DFT results

Task: estimate the r2SCAN result for DyGa3 in Pm-3m.
Answer: conventional cell volume 75.72 Å³, number of formula units Z 1 and volume per atom 18.93 Å³

Task: estimate the r²SCAN+rVV10 result for AuSiNS in Pca2<sub>1</sub>, #29.
Answer: conventional cell volume 1230 Å³, number of formula units Z 20 and volume per atom 15.38 Å³

Q: What does PBE give for SnGe in I-4m2, #119?
A: The conventional cell volume (4 atoms) is 95.41 Å³.

Task: estimate the r2SCAN result for Cr<sub>3</sub>RhAs<sub>4</sub> in P2/m, #10.
Answer: conventional cell volume 133.0 Å³, number of atoms in the cell 8 and volume per atom 16.62 Å³